CaZnO2 (space group P3_121) by MACE-MPA-0 (machine-learned potential) => unit cell volume 172.9 Å³, number of formula units Z 3
Zr2RuGe2 (space group P4/mbm) by r²SCAN+SOC => unit cell volume (10 atoms) 174.7 Å³, volume per atom 17.47 Å³
Li2CuCl4 (lithium tetrachlorocuprate) (space group C2/m) by DFT (r2SCAN) => unit cell volume (Z = 2) 268.0 Å³, volume per atom 19.14 Å³
Mo2IrCo (space group P4/mmm) by r²SCAN+rVV10 => unit cell volume (4 atoms) 54.98 Å³
W3CrO12 (space group P4) by DFT (PBEsol) => unit cell volume 209.9 Å³, number of atoms in the cell 16, volume per atom 13.12 Å³
Rb2LiRhF6 (space group Fm-3m) by DFT (r2SCAN) => unit cell volume (Z = 4) 551.8 Å³
NbC (niobium monocarbide) (space group Cmcm) by DFT (PBEsol) => unit cell volume (8 atoms) 95.98 Å³
LuAu2O4 (space group I4_1/a) by DFT (r2SCAN) => unit cell volume 351.4 Å³, number of formula units Z 4
Y3C (space group Immm) by vdW-DF3-opt2 => unit cell volume 198.4 Å³, number of formula units Z 2
AuAgSc2 (space group Fm-3m) by MACE-MPA-0 (machine-learned potential) => unit cell volume (16 atoms) 320.9 Å³, volume per atom 20.06 Å³
VAu (space group P4/mmm) by PET-OMat-S (machine-learned potential) => unit cell volume (2 atoms) 31.33 Å³
Al7P4As3 (space group R3) by DFT (r2SCAN) => unit cell volume (hexagonal axes, 42 atoms) 901.2 Å³
Ni3Si2 (space group R-3m) by MACE-MPA-0 (machine-learned potential) => unit cell volume (hexagonal axes) 369.3 Å³, number of atoms in the cell 30
Sr2Sc2O5 (space group C2/m) by DFT (r2SCAN) => unit cell volume 265.4 Å³, number of formula units Z 2
Hg2SnSiAs4 (space group I-4) by HISS => unit cell volume 408.2 Å³, number of atoms in the cell 16
orthorhombic cesium calcium iodide (space group Pnma) by DFT (r2SCAN) => unit cell volume (20 atoms) 900.2 Å³
Sb2SnTe4Se (space group P1) by rev-vdW-DF2 => unit cell volume (8 atoms) 281.4 Å³
CdMnTe2 (space group Pmm2) by DFT (r2SCAN) (remark: not the ground state) => unit cell volume (12 atoms) 403.9 Å³
Li5H (space group R-3m) by DFT (r2SCAN) => unit cell volume (hexagonal axes, 18 atoms) 289.4 Å³
ordered RuGe0.5Si0.5 (space group P2_1) by DFT (PBE) => unit cell volume 111.7 Å³, number of atoms in the cell 8
Sr2Pt4GeAs3 (space group P-4m2) by DFT (r2SCAN) => unit cell volume 199.0 Å³, number of atoms in the cell 10
Mn2CrO6 (space group P4_2/mnm) by DFT (r2SCAN) => unit cell volume (18 atoms) 166.1 Å³, volume per atom 9.230 Å³
Cs2AgTlCl6 (space group Fm-3m) by r²SCANh => unit cell volume (40 atoms) 1191 Å³
rhombohedral BaTiO3 (space group R3m) by DFT (r2SCAN) => unit cell volume (hexagonal axes, Z = 3) 194.9 Å³
filled skutterudite YbOs4Sb12 by DFT (r2SCAN) => unit cell volume 820.4 Å³, number of atoms in the cell 34
Ba3V6O17(O2) (space group P1) by DFT (r2SCAN) => unit cell volume (28 atoms) 430.1 Å³, volume per atom 15.36 Å³
Sr3Cd2Sb4 (space group C2/m) by DFT (r2SCAN) => unit cell volume (18 atoms) 576.0 Å³
CrSn4 (space group Im-3m) by MACE-MPA-0 (machine-learned potential) => unit cell volume 251.1 Å³, number of formula units Z 2
AuCu8 (space group I4/mmm) by hybrid DFT (HSE06) => unit cell volume (18 atoms) 227.5 Å³
InGaPAs (space group P3m1) by PET-OMAD-S+D3(BJ) (machine-learned potential) => unit cell volume (12 atoms) 280.3 Å³, volume per atom 23.36 Å³
TiNbRu6 (space group P4/mmm) by vdW-DF-C09 => unit cell volume (8 atoms) 113.1 Å³
WSnTe2Se2 (space group P-1) by DFT (r2SCAN) => unit cell volume (Z = 2) 352.4 Å³